Calculated properties

We ran DFT (PBEsol) on Ba2NiO4 (space group Fmmm, orthorhombic) and found that its conventional cell volume is 395.3 Å³ and its number of formula units Z is 4.

We ran DFT (r2SCAN) on GeAs (germanium arsenide) (space group C2/m, monoclinic) and found that its cell volume is 620.2 Å³ and its number of formula units Z is 12.

When Y3Ga4 (space group Immm, orthorhombic) is calculated with DFT (PBE), the volume of the conventional unit cell is 321.3 Å³ and the number of atoms in the cell is 14.

When YNi2B2C (yttrium nickel borocarbide) (space group I4/mmm, tetragonal) is calculated with CHGNet 0.3.0 (machine-learned potential), the conventional cell volume is 130.3 Å³ and the number of atoms in the cell is 12.

We ran mBEEF on chalcopyrite CuAlS2 (space group I-42d) and found that its unit-cell volume is 295.8 Å³ and its number of atoms in the cell is 16.

When YZr3O (space group Pm-3m) is calculated with DFT (r2SCAN), the conventional cell volume is 99.20 Å³, the number of formula units Z is 1 and the volume per atom is 19.84 Å³.

When SnB2ZrS3O3 (space group P1, triclinic) is calculated with DFT (PBEsol), the cell volume is 174.0 Å³ and the number of formula units Z is 1.

We ran r²SCAN0 on YbTe (ytterbium telluride) (space group Fm-3m, cubic) and found that its cell volume V is 260.0 Å³, its number of formula units Z is 4 and its volume per atom is 32.50 Å³.

We ran r²SCAN+D4 on CsRbIn2O4 (space group I-4) and found that its unit cell volume is 319.9 Å³, its number of formula units Z is 2 and its volume per atom is 19.99 Å³.

We ran r²SCAN+rVV10 on La5PTe5 (space group C2/m, monoclinic) and found that its cell volume (22 atoms) is 774.0 Å³ and its volume per atom is 35.18 Å³.

We ran DFT (PBEsol) on Pb2CdSSe2 (space group Immm) and found that its unit cell volume is 307.5 Å³ and its number of formula units Z is 2.

When Sr2TiTaO6 (space group P4/mmm, tetragonal) is calculated with DFT (PBEsol), the cell volume is 125.0 Å³ and the number of formula units Z is 1.

We ran DFT (r2SCAN) on Ti5Ru4Pd (space group P4/mmm, tetragonal) and found that its cell volume V (Z = 1) is 146.4 Å³ and its volume per atom is 14.64 Å³.

We ran DFT (r2SCAN) on Ti4Ni2P3 (space group Amm2, orthorhombic) and found that its unit cell volume is 235.4 Å³ and its number of formula units Z is 2.

When Na2SrHgSb2 (space group Pmc21, orthorhombic) is calculated with r²SCAN+rVV10, the volume of the conventional unit cell is 347.5 Å³ and the number of formula units Z is 2.

We ran hybrid DFT (HSE06) on luzonite-type InGa3P4 and found that its unit cell volume is 172.7 Å³ and its number of formula units Z is 1.